First-principles data

MgPdAu6 in Fm-3m by DFT (r2SCAN) => total spin moment 0.00 μB/formula unit
SrHI in P4/nmm by DFT (r2SCAN) => total spin moment 0.00 μB/formula unit
Rb2TeF7 in C2/c by DFT (r2SCAN) => total spin moment 0.00 μB/formula unit
Fe2Co2Cu5Au3 in Cm by HISS (remark: another spin order may be lower) => total spin moment 11.11 μB/formula unit